{"compound": "RbP3O8", "space_group": "P-3", "method": "r2SCAN", "net magnetic moment [μB per formula unit]": 0.00}
{"compound": "Sc2OSe2", "space_group": "Pnma", "method": "r2SCAN", "total magnetic moment per formula unit [μB]": 0.00}
{"compound": "copper chromium oxide (CuCrO2)", "space_group": "No. 12", "method": "LDA", "net magnetic moment [μB/formula unit]": 0.00}
{"compound": "intermetallic Sr2PdTl", "space_group": "No. 225", "method": "PBE", "net magnetic moment [μB per formula unit]": 0.00}
{"compound": "quaternary Heusler SnRhCoMn", "method": "r2SCAN", "net magnetic moment [μB per formula unit]": 5.17}
{"compound": "iron bromide (FeBr2)", "space_group": "No. 12", "method": "rVV10", "remark": "not the ground state", "net moment per formula unit [μB]": 0.00}
{"compound": "PbIn2S4", "space_group": "Fd-3m", "method": "r2SCAN+rVV10", "magnetic moment per formula unit [μB]": 0.00}
{"compound": "Ti9N10", "space_group": "Cmmm", "method": "r2SCAN", "total magnetic moment per formula unit [μB]": 0.00}
{"compound": "manganese iron silicide (MnFeSi2)", "space_group": "No. 225", "method": "r2SCAN", "net moment per formula unit [μB]": 0.5}
{"compound": "CeCuBi", "space_group": "F-43m", "method": "r2SCAN", "remark": "another spin order may be lower", "total spin moment [μB per formula unit]": 1.04}
{"compound": "Na2AmF6", "space_group": "P-1", "method": "r2SCAN", "total magnetic moment per formula unit [μB]": 5.00}
{"compound": "Al24Sr16SbO48Se3", "space_group": "No. 216", "method": "r2SCAN", "remark": "the magnetic order is undecided", "total magnetic moment [μB/formula unit]": 1.00}